Computed values

Formula & Space group & Functional & Result \\
\hline
CuYSTe & R$\bar{3}$m & rev-vdW-DF2 & conventional cell volume (hexagonal axes) 581.9 Å³; number of atoms in the cell 24; volume per atom 24.25 Å³ \\
PbRaLi$_2$Se$_4$ & I$\bar{4}$2m & HISS & conventional cell volume 456.1 Å³; number of formula units Z 2; volume per atom 28.51 Å³ \\
FeWB & P$\bar{6}$2m & r2SCAN meta-GGA & conventional cell volume (Z = 3) 93.78 Å³; volume per atom 10.42 Å³ \\
HfZrS3Te & P3m1 & r²SCAN+D3(BJ) & conventional cell volume (6 atoms) 147.0 Å³ \\
AlGaSc$_2$O$_6$ & Cm & MACE-MPA-0 (machine-learned potential) & conventional cell volume 221.2 Å³; number of formula units Z 2 \\
CuCa$_5$Si$_3$ & P6$_3$/mcm & r2SCAN meta-GGA & conventional cell volume 449.1 Å³; number of formula units Z 2 \\
MoN & P6$_3$/mmc & AM05 & conventional cell volume (Z = 4) 78.14 Å³; volume per atom 9.768 Å³ \\
OsTaLiSi & F$\bar{4}$3m & PET-OMat-S+D3(BJ) (machine-learned potential) & conventional cell volume 217.6 Å³; number of formula units Z 4 \\
CsNSe & Amm2 & r²SCAN+D4 & conventional cell volume 166.9 Å³; number of atoms in the cell 6 \\
AlScO$_3$ & C2/m & DFT (PBEsol) & conventional cell volume 224.3 Å³; number of atoms in the cell 20 \\
CdLaSbO & P4/nmm & r2SCAN meta-GGA & conventional cell volume 185.2 Å³; number of formula units Z 2 \\
Zn$_9$Pd$_4$Gd$_{11}$ & Cmmm & PBE+U & conventional cell volume (48 atoms) 1105 Å³; volume per atom 23.02 Å³ \\
TaPV2O10 & P4 & SevenNet-l3i5 (machine-learned potential) & conventional cell volume 182.7 Å³; number of formula units Z 1 \\
ideal β-cristobalite GeO$_2$ & - & rigid-ion Morse (force field) & conventional cell volume 499.2 Å³; number of formula units Z 8; volume per atom 20.80 Å³ \\
C14 Os$_2$Sc & - & PBE+D3 & conventional cell volume (12 atoms) 196.4 Å³; volume per atom 16.37 Å³ \\
SnZr$_2$GeO$_8$ & Cmmm & r2SCAN meta-GGA & conventional cell volume 283.8 Å³; number of atoms in the cell 24 \\